When tetragonal Cr5Ge3 (space group I4/mcm, tetragonal) (at 600 kelvin) is calculated with r2SCAN (remark: metallic, and in good metals electrons carry most of the heat; the lattice part leaves out scattering by electrons, so may be too high), the lattice thermal conductivity within one 100 nm grain (a) is 1.6 W/(m K), the lattice thermal conductivity within one 100 nm grain (b) is 1.6 W/(m K) and the lattice thermal conductivity within one 100 nm grain (c) is 1.1 W/(m K). We ran r2SCAN on margarosanite (Ca2PbSi3O9) (at 600 kelvin) and found that its lattice thermal conductivity within one 100 nm grain (a) is 1.2 W/(m K), its lattice thermal conductivity within one 100 nm grain (b) is 1.2 W/(m K) and its lattice thermal conductivity within one 100 nm grain (c) is 1.0 W/(m K). We ran r2SCAN on tetragonal CuAl5Se8 (space group P-42m, tetragonal) (at 300 kelvin) and found that its lattice thermal conductivity within one 100 nm grain (a) is 3.8 W/(m K), its lattice thermal conductivity within one 100 nm grain (b) is 3.8 W/(m K) and its lattice thermal conductivity within one 100 nm grain (c) is 1.7 W/(m K). When MgZn2TeO6 (space group C2/c) (at 600 K) is calculated with r2SCAN, the lattice thermal conductivity within one 100 nm grain (a) is 2.8 W/(m K), the lattice thermal conductivity within one 100 nm grain (b) is 3.5 W/(m K) and the lattice thermal conductivity within one 100 nm grain (c) is 4.4 W/(m K). When rhombohedral Mg2SeS (space group R-3m, rhombohedral) (at 600 kelvin) is calculated with r2SCAN, the lattice thermal conductivity within one 100 nm grain (a) is 2.3 W/(m K), the lattice thermal conductivity within one 100 nm grain (b) is 2.3 W/(m K) and the lattice thermal conductivity within one 100 nm grain (c) is 2.1 W/(m K). We ran r2SCAN on orthorhombic Ti3Sn7O20 (space group Cmmm, orthorhombic) (at 600 kelvin) and found that its lattice thermal conductivity within one 100 nm grain (a) is 5.7 W/(m K), its lattice thermal conductivity within one 100 nm grain (b) is 5.3 W/(m K) and its lattice thermal conductivity within one 100 nm grain (c) is 6.0 W/(m K). We ran r2SCAN on tetragonal Ba2SrRuO6 (space group I4/m, tetragonal) (at 300 kelvin) and found that its lattice thermal conductivity within one 100 nm grain (a) is 1.1 W/(m K), its lattice thermal conductivity within one 100 nm grain (b) is 1.1 W/(m K) and its lattice thermal conductivity within one 100 nm grain (c) is 1.1 W/(m K). When hexagonal KCr3Se3 (space group P63/m, hexagonal) (at 300 kelvin) is calculated with r2SCAN, the lattice thermal conductivity within one 100 nm grain (a) is 0.37 W/(m K), the lattice thermal conductivity within one 100 nm grain (b) is 0.37 W/(m K) and the lattice thermal conductivity within one 100 nm grain (c) is 4.5 W/(m K). When tetragonal Cd2SnGeP4 (space group I-4, tetragonal) (at 600 kelvin) is calculated with r2SCAN, the lattice thermal conductivity within one 100 nm grain (a) is 2.8 W/(m K), the lattice thermal conductivity within one 100 nm grain (b) is 2.8 W/(m K) and the lattice thermal conductivity within one 100 nm grain (c) is 2.6 W/(m K). We ran r2SCAN on monoclinic Ca5SnS6 (space group C2/m, monoclinic) (at 300 kelvin) and found that its lattice thermal conductivity within one 100 nm grain (a) is 3.3 W/(m K), its lattice thermal conductivity within one 100 nm grain (b) is 3.0 W/(m K) and its lattice thermal conductivity within one 100 nm grain (c) is 3.3 W/(m K). We ran r2SCAN on α-AlH3 (at 300 kelvin) and found that its lattice thermal conductivity within one 100 nm grain (a) is 42 W/(m K), its lattice thermal conductivity within one 100 nm grain (b) is 42 W/(m K) and its lattice thermal conductivity within one 100 nm grain (c) is 58 W/(m K). We ran r2SCAN on tetragonal TiGeO4 (space group I-4m2, tetragonal) (at 300 kelvin) and found that its lattice thermal conductivity within one 100 nm grain (a) is 15 W/(m K), its lattice thermal conductivity within one 100 nm grain (b) is 15 W/(m K) and its lattice thermal conductivity within one 100 nm grain (c) is 8.0 W/(m K).